Calculated properties

Cs2CdSe2O6 (R-3m, no. 166) was studied in DFT (LDA), where its unit-cell volume (hexagonal axes) equals 586.9 Å³ and its number of formula units Z equals 3.

Within r2SCAN+D3(BJ), C2H8CdI2N4Te2 (P21/c, no. 14) is found to have a unit-cell volume of 1360 Å³ and a number of atoms in the cell of 76.

K3ScCl6 (R-3, no. 148) was studied in DFT-PBEsol, where its unit-cell volume (hexagonal axes, Z = 3) equals 894.5 Å³.

Within DFT-r2SCAN, KTiCd5 (P-1, no. 2) is found to have a unit-cell volume (70 atoms) of 1863 Å³ and a volume per atom of 26.61 Å³.

Ca3Zr4O4 (P-3m1, no. 164) was studied in DFT-r2SCAN, where its unit-cell volume equals 177.3 Å³ and its number of formula units Z equals 1.

Cd3Hg4STe6 (Cm, no. 8) was studied in DFT-PBEsol, where its unit-cell volume (28 atoms) equals 917.3 Å³.

Within r2SCAN+rVV10, Ca5As4 (Cmce, no. 64) is found to have a unit-cell volume of 899.6 Å³ and a number of formula units Z of 4.

Within DFT-r2SCAN, CsRb2LaI6 (R3, no. 146) is found to have a unit-cell volume (hexagonal axes, Z = 3) of 1700 Å³ and a volume per atom of 56.65 Å³.

ordered Sn0.375Ge0.625 (Cm, no. 8) was studied in GFN1-xTB (tight binding), where its unit-cell volume (16 atoms) equals 436.0 Å³ and its volume per atom equals 27.25 Å³.

Within DFT-r2SCAN, LaGa2Al2 (I4/mmm, no. 139) is found to have a unit-cell volume of 202.8 Å³ and a number of atoms in the cell of 10.

NpHg (P4/mmm, no. 123) was studied in DFT-PBE, where its unit-cell volume equals 47.72 Å³ and its number of atoms in the cell equals 2.

Cd4SeTe3 (I-42m, no. 121) was studied in DFT-PBEsol, where its unit-cell volume equals 516.9 Å³, its number of formula units Z equals 2 and its volume per atom equals 32.30 Å³.

Within r2SCAN+U+rVV10, SrFeScO4 (P-1) is found to have a unit-cell volume (14 atoms) of 191.0 Å³.

Within DFT-r2SCAN, Hf2TiZn3 (P4/mmm) is found to have a unit-cell volume (Z = 1) of 101.0 Å³ and a volume per atom of 16.83 Å³.

Within DFT-PBEsol, Ni2Zn2Ge (P-3m1) is found to have a unit-cell volume (5 atoms) of 66.60 Å³.

Within DFT-r2SCAN, Li5URh6 (Cmmm, no. 65) is found to have a unit-cell volume (24 atoms) of 319.7 Å³.

Within PET-OMAD-S+D3(BJ) (machine-learned potential), Ca3Zn6As3BiP2 (P31m, no. 157) is found to have a unit-cell volume (15 atoms) of 296.5 Å³.

Within vdW-DF-C09, luzonite-type AlGa3As4 is found to have a unit-cell volume of 187.0 Å³ and a number of formula units Z of 1.

B19 MoPt was studied in AM05, where its unit-cell volume equals 59.03 Å³ and its number of atoms in the cell equals 4.

Within PET-MAD-S 1.6+D3(BJ) (machine-learned potential), Mg2ZnS2Se (Cmc21) is found to have a unit-cell volume of 537.5 Å³ and a number of atoms in the cell of 24.

Within BEEF-vdW, Rb2ZnO2 (Ibam) is found to have a unit-cell volume (20 atoms) of 407.9 Å³ and a volume per atom of 20.40 Å³.

YPdZnGe2 (I-4m2, no. 119) was studied in DFT (LDA), where its unit-cell volume (Z = 2) equals 170.9 Å³ and its volume per atom equals 17.09 Å³.

Within rev-vdW-DF2, P4O8 (C2/c) is found to have a unit-cell volume of 659.5 Å³, a number of formula units Z of 4 and a volume per atom of 13.74 Å³.

Cr2GaC (P63/mmc, no. 194) was studied in revPBE, where its unit-cell volume equals 91.60 Å³, its number of formula units Z equals 2 and its volume per atom equals 11.45 Å³.

Within DFT-HSE06, Ta2BeCo3 (R-3m, no. 166) is found to have a unit-cell volume (hexagonal axes) of 214.4 Å³, a number of formula units Z of 3 and a volume per atom of 11.91 Å³.

MoW5Ru2C2N2 (C2) was studied in PET-OMat-S (machine-learned potential), where its unit-cell volume (24 atoms) equals 297.6 Å³.

MoW3S8 (Imm2, no. 44) was studied in PBE+D3(BJ), where its unit-cell volume equals 417.2 Å³, its number of formula units Z equals 2 and its volume per atom equals 17.38 Å³.

Within rev-vdW-DF2, PtTeF2 (P21/m, no. 11) is found to have a unit-cell volume of 141.6 Å³ and a number of atoms in the cell of 8.

Within DFT-r2SCAN, TiRuSi (Ima2, no. 46) is found to have a unit-cell volume of 507.6 Å³ and a number of atoms in the cell of 36.

Within PBE+U, KCoMo2O8 (C2/m) is found to have a unit-cell volume (Z = 2) of 413.5 Å³ and a volume per atom of 17.23 Å³.

ThTa2O7 (Imma, no. 74) was studied in DFT-r2SCAN, where its unit-cell volume equals 551.2 Å³ and its number of formula units Z equals 4.

B2AsSb (P-4m2, no. 115) was studied in DFT-PBE, where its unit-cell volume (Z = 1) equals 64.15 Å³.